[r²SCAN] hexagonal Zr9Mo4Co (space group P63/mmc, no. 194) (remark: metallic, and in good metals electrons carry most of the heat): ratio of bulk to shear moduli (K/G) = 3.58, longitudinal speed of sound = 4.98 km s⁻¹, transverse acoustic velocity = 2.25 km s⁻¹, mean sound velocity vm = 2.54 km s⁻¹, θ_Debye = 278 K, minimum lattice thermal conductivity = 0.71 W/mK